PtSeTe (space group P3m1, #156), two-dimensional (2D) nanosheet, 1 layer by rev-vdW-DF2 (remark: doubtful) => cleaving energy 0.54 J/m2
PbZnTe2 (space group P63mc), sheet, 2 layers by LDA => cleaving energy 0.19 J/m2
2H-TaS2 (space group P63/mmc), sheet, 3 layers by PBE+D3(BJ) => cleaving energy 0.55 J/m2
bulk Janus 3R-MoSSe, two-dimensional (2D) nanosheet, 1 layer by PBE+D3(BJ) => cleaving energy 0.57 J/m2
PtZrS2Se2 (space group Pm, #6), two-dimensional (2D) nanosheet, 4 layers by PBE+D3(BJ) => cleaving energy 0.52 J/m2
PbSe (space group Cmcm, #63), two-dimensional (2D) nanosheet, 2 layers by rev-vdW-DF2 => cleaving energy 0.44 J/m2
ZrSeTe (space group R3m, #160), two-dimensional (2D) nanosheet, 2 layers by PBE+D3(BJ) => cleaving energy 0.44 J/m2
InGaS2 (space group R3m), sheet, 2 layers by SevenNet-0+D3(BJ) (machine-learned potential) => cleaving energy 0.29 J/m2
Bi3Tl2Pt4I3 (space group Cm, #8), two-dimensional (2D) nanosheet, 1 layer by PET-MAD-S 1.6+D3(BJ) (machine-learned potential) => cleaving energy 0.43 J/m2
AlCl3 (space group C2/m, #12), two-dimensional (2D) nanosheet, 1 layer by PET-OMat-S+D3(BJ) (machine-learned potential) => cleaving energy 0.19 J/m2
ZrHfSe2Te2 (space group Pm, #6), two-dimensional (2D) nanosheet, 2 layers by PBE+D3(BJ) => cleaving energy 0.49 J/m2
2H-WS2 (space group P63/mmc), sheet, 2 layers by rev-vdW-DF2 => cleaving energy 0.38 J/m2